Computed values

r²SCAN+rVV10 predicts that Tl2PdSe2 in Pbam has a unit-cell volume (Z = 2) of 253.6 Å³.

r2SCAN predicts that BaAg4Ge in Cmcm has a unit-cell volume (Z = 4) of 572.4 Å³.

PET-OMAD-S (machine-learned potential) gives Y4SiPTe2 in Imma a unit-cell volume (Z = 4) of 818.0 Å³ and a volume per atom of 25.56 Å³.

PBEsol gives SnAu2In2 in P-3m1 a unit-cell volume of 116.0 Å³, a number of formula units Z of 1 and a volume per atom of 23.19 Å³.

r2SCAN gives Au2Zr3C2 in R-3m a unit-cell volume (hexagonal axes, Z = 3) of 341.5 Å³.

PET-OMat-S (machine-learned potential) predicts that rock-salt cerium monosulfide has a unit-cell volume (Z = 4) of 184.7 Å³ and a volume per atom of 23.08 Å³.

PBEsol predicts that SnSi3S8 in Pmmm has a unit-cell volume of 225.4 Å³, a number of formula units Z of 1 and a volume per atom of 18.78 Å³.

PBEsol gives V2HfC2 in R-3m a unit-cell volume (hexagonal axes) of 170.4 Å³ and a number of atoms in the cell of 15.

HSE06 predicts that YLa2Mg in P4mm has a unit-cell volume (Z = 1) of 134.3 Å³.

PBEsol predicts that Au3TaSe4 in P-43m (remark: doubtful: two programs disagree under PBEsol) has a unit-cell volume of 217.2 Å³, a number of formula units Z of 1 and a volume per atom of 27.15 Å³.

HSE06 gives Sn3Tl5 in P4/mmm (remark: doubtful: it relaxed to a cell whose proportions differ from the given one's by over 8%) a unit-cell volume of 238.7 Å³, a number of formula units Z of 1 and a volume per atom of 29.84 Å³.

PBEsol predicts that Sn2GeSi7 in Imm2 has a unit-cell volume of 456.3 Å³, a number of formula units Z of 2 and a volume per atom of 22.81 Å³.

r²SCAN+U gives FeCoSiO4 in Imma a unit-cell volume (Z = 4) of 275.8 Å³.

r²SCAN-L gives alpha-tantalum hemicarbide in P-3m1 a unit-cell volume (Z = 1) of 41.70 Å³ and a volume per atom of 13.90 Å³.

MACE-MPA-0 (machine-learned potential) predicts that TiHf3O8 in Immm has a unit-cell volume of 293.1 Å³, a number of formula units Z of 2 and a volume per atom of 12.21 Å³.

PBEsol predicts that Pt2ScMgSr in I-4m2 has a unit-cell volume of 218.5 Å³ and a number of formula units Z of 2.

PBEsol predicts that SnGa6Ta2C in R-3m has a unit-cell volume (hexagonal axes) of 515.4 Å³, a number of formula units Z of 3 and a volume per atom of 17.18 Å³.

PBEsol predicts that HgZn2CdTe4 in I-4 has a unit-cell volume of 495.2 Å³ and a number of formula units Z of 2.

PBE gives TiMg2GeO6 in R3 a unit-cell volume (hexagonal axes) of 315.4 Å³, a number of atoms in the cell of 30 and a volume per atom of 10.51 Å³.

r2SCAN gives Ta3YN6 in P21/m a unit-cell volume of 261.0 Å³ and a number of formula units Z of 2.

PBE predicts that yttrium oxide (Y2O3) in P21/m has a unit-cell volume of 278.4 Å³, a number of formula units Z of 4 and a volume per atom of 13.92 Å³.

SG4 predicts that Ga6N3PAs2 in P31m has a unit-cell volume of 193.7 Å³ and a number of formula units Z of 1.

r2SCAN gives BiLiCa in I4/mmm a unit-cell volume of 334.5 Å³ and a number of atoms in the cell of 12.

PBE gives ferroelectric LiTaO3 in R3c a unit-cell volume (hexagonal axes) of 327.3 Å³ and a number of atoms in the cell of 30.

r2SCAN gives Nb2TiSi3Ge3 in C2 a unit-cell volume of 273.4 Å³ and a number of formula units Z of 2.

r2SCAN predicts that ScRuCoP2 in I-4m2 has a unit-cell volume of 135.9 Å³ and a number of formula units Z of 2.

PBEsol gives NiRh4 in I4/m a unit-cell volume (10 atoms) of 129.4 Å³.

r2SCAN gives AlMgNaI6 in P-1 a unit-cell volume of 715.5 Å³, a number of formula units Z of 2 and a volume per atom of 39.75 Å³.

HSE12 gives CuRu in Pmma a unit-cell volume of 51.30 Å³ and a number of formula units Z of 2.

BEEF-vdW predicts that AlNi4Nd2Si3 in P-4m2 has a unit-cell volume (Z = 1) of 161.4 Å³ and a volume per atom of 16.14 Å³.

r²SCAN+rVV10 predicts that Sn3AsSe2 in C2/c has a unit-cell volume of 613.0 Å³ and a number of atoms in the cell of 24.

HSE06+D3 predicts that RhSmS3 in Pnma has a unit-cell volume of 351.6 Å³ and a number of atoms in the cell of 20.